{"formula": "Ba3SnTi2O9", "sg": "Cmm2", "xc": "r2SCAN meta-GGA", "volume of the conventional unit cell [Å³]": 401.1, "number of atoms in the cell": 30, "volume per atom [Å³]": 13.37}
{"formula": "LaCr3O6", "sg": "R-3", "xc": "r²SCAN+U", "cell volume V (hexagonal axes, Z = 6) [Å³]": 665.4}